Computed values

According to HSE06 hybrid DFT, Cu2SiO3 in No. 63 has a cell volume (24 atoms) of 502.8 Å³ and a volume per atom of 20.95 Å³. According to r²SCAN+rVV10, Au3In20VSe32 in Cm has a volume of the conventional unit cell of 3171 Å³ and a number of formula units Z of 2. At the PBEsol+D3(BJ) level, akimotoite (MgSiO3) shows a unit cell volume (hexagonal axes) of 263.0 Å³ and a number of formula units Z of 6. According to MACE-MPA-0 (machine-learned potential), NiAs-type BeTe in P63/mmc has a cell volume V (4 atoms) of 75.51 Å³. At the r2SCAN meta-GGA level, HgWF6 in R-3m shows a unit cell volume (hexagonal axes) of 471.6 Å³, a number of atoms in the cell of 24 and a volume per atom of 19.65 Å³. At the r2SCAN meta-GGA level, GaNb7O12 in No. 2 shows a volume of the conventional unit cell (40 atoms) of 533.2 Å³. At the DFT (PBE) level, In2AlN3 in P63mc shows a unit cell volume (12 atoms) of 170.3 Å³ and a volume per atom of 14.19 Å³. At the DFT (PBEsol) level, Pb2GeSn in P-4m2 shows a volume of the unit cell of 139.0 Å³, a number of atoms in the cell of 4 and a volume per atom of 34.75 Å³. According to SOGGA, SnPbGe3Si3 in Pm has a volume of the unit cell of 195.7 Å³ and a number of formula units Z of 1. At the DFT (PBEsol) level, TiPdSi2 in No. 31 shows a volume of the unit cell of 112.9 Å³ and a number of formula units Z of 2. At the DFT (PBEsol) level, chalcopyrite CuGaSe2 in I-42d shows a cell volume V (Z = 4) of 343.6 Å³. At the r²SCAN+rVV10 level, CaMgSnS4 in No. 91 shows a unit cell volume (Z = 4) of 650.2 Å³. At the MACE-MPA-0 (machine-learned potential) level, TiCr2Si6 in No. 21 shows a cell volume of 226.6 Å³, a number of formula units Z of 2 and a volume per atom of 12.59 Å³. At the WC level, Au4Si in No. 121 shows a unit cell volume of 178.5 Å³, a number of formula units Z of 2 and a volume per atom of 17.85 Å³. According to PET-MAD-S 1.6 (machine-learned potential), In2GaYN4 in No. 156 has a cell volume (16 atoms) of 243.0 Å³. At the r2SCAN meta-GGA level, HfTi3N in No. 38 shows a cell volume (Z = 2) of 156.2 Å³ and a volume per atom of 15.62 Å³.